Calculated properties

Ti₅Hf₂ScN₈ (space group I4/mmm, #139) | DFT (PBEsol) | unit cell volume: 323.2 Å³ | number of atoms in the cell: 32
PdCu₄La (space group F4̄3m, #216) | HSE06 hybrid DFT | volume of the conventional unit cell (Z = 4): 379.4 Å³
CdCsH₃ (space group Pm3̄m, #221) | DFT (PBEsol) | unit cell volume: 75.83 Å³ | number of atoms in the cell: 5 | volume per atom: 15.17 Å³
SiC (space group R3̄m, #166) | r²SCAN+rVV10 | cell volume V (hexagonal axes): 217.8 Å³ | number of formula units Z: 6
TaZrC₂ (space group P4/mmm, #123) | DFT-LDA | cell volume V: 45.88 Å³ | number of formula units Z: 1
alpha-Sn | DFT (PBE) | volume of the conventional unit cell: 297.7 Å³ | number of atoms in the cell: 8
ordered TbGe₀.₅Si₀.₅ (space group Amm2, #38) | r2SCAN meta-GGA | unit cell volume (8 atoms): 178.6 Å³
AlNi₄Zr₅ (space group P4/m, #83) | r2SCAN meta-GGA | cell volume (Z = 1): 170.0 Å³
Ir₃CaB₄ (space group P6₃/m, #176) | r²SCAN+rVV10 | cell volume V: 176.2 Å³ | number of formula units Z: 2
Bi₂InK₂Cs (space group Ibam, #72) | r²SCAN+rVV10 | unit cell volume (Z = 4): 1071 Å³ | volume per atom: 44.62 Å³
PtPdNi (space group Pmmm, #47) | DFT (PBE) | unit cell volume: 84.72 Å³ | number of atoms in the cell: 6
Be₃Cd₄S₆Se (space group R3m, #160) | PET-OMat-S+D3(BJ) (machine-learned potential) | cell volume V (hexagonal axes): 857.1 Å³ | number of atoms in the cell: 42 | volume per atom: 20.41 Å³
Zn₃MgS₄ (space group C2, #5) | r2SCAN meta-GGA | unit-cell volume: 284.6 Å³ | number of formula units Z: 2 | volume per atom: 17.79 Å³
ordered Hg₀.₇₅Cd₀.₂₅S₀.₅Se₀.₅ (space group R3̄m, #166) | DFT (PBEsol) | unit-cell volume (hexagonal axes): 516.5 Å³ | number of atoms in the cell: 24
strontiofluorite (SrF₂) | DFT (PBE) | conventional cell volume: 201.5 Å³ | number of formula units Z: 4
TaCo₂Si₂ (space group I4/mmm, #139) | r2SCAN meta-GGA | unit-cell volume (10 atoms): 124.6 Å³
CdAu (space group Pnma, #62) | DFT (PBEsol) | cell volume V (Z = 4): 145.1 Å³
PtIrTi₂Si₄ (space group Pm, #6) | DFT (PBEsol) | unit cell volume (8 atoms): 113.5 Å³
Pb₂BaTe₃ (space group C2/m, #12) | PET-MAD-S 1.6 (machine-learned potential) | unit cell volume: 452.4 Å³ | number of formula units Z: 2 | volume per atom: 37.70 Å³
Hf2N2S (space group P-3m1) | r²SCAN+rVV10 | volume of the unit cell (5 atoms): 70.60 Å³
KTlBa2Br6 (space group R3) | PET-MAD-S 1.6 (machine-learned potential) | cell volume V (hexagonal axes, 30 atoms): 1280 Å³
GaSc₂N₃ (space group Pmn2₁, #31) | r2SCAN meta-GGA | volume of the conventional unit cell (Z = 8): 550.6 Å³ | volume per atom: 11.47 Å³
Ba2(AsO4)F (space group I-42d) | r2SCAN meta-GGA | unit-cell volume (Z = 4): 583.4 Å³
MnCr₂AuO₄ (space group C2/m, #12) | MACE-MPA-0 (machine-learned potential) | unit cell volume: 200.0 Å³ | number of formula units Z: 2 | volume per atom: 12.50 Å³
BeZn₂CdTe₄ (space group P4̄m2, #115) | r²SCAN+rVV10 | unit cell volume: 225.6 Å³ | number of formula units Z: 1 | volume per atom: 28.20 Å³
AuAsS₂ (space group Pm, #6) | r²SCAN+D4 | conventional cell volume: 94.71 Å³ | number of atoms in the cell: 4 | volume per atom: 23.68 Å³
Rh₃Nb (space group Pm3̄m, #221) | vdW-DF2 | unit cell volume: 63.68 Å³ | number of formula units Z: 1
ordered Li₂Sr₀.₅Ca₀.₅Nb₂O₇ (space group Amm2, #38) | DFT (PBEsol) | unit cell volume: 553.1 Å³ | number of atoms in the cell: 48
CaMg2Sb2 (space group P-3m1) | DFT-LDA | cell volume: 135.9 Å³ | number of formula units Z: 1
Ti2ZnGa (space group P4/mmm) | DFT-LDA | conventional cell volume (4 atoms): 57.82 Å³
Cu₅Ag₄Co (space group P3m1, #156) | EAM (force field) | unit cell volume: 142.8 Å³ | number of formula units Z: 1
HgO (space group P3221) | r²SCAN+D4 | volume of the unit cell (Z = 3): 98.40 Å³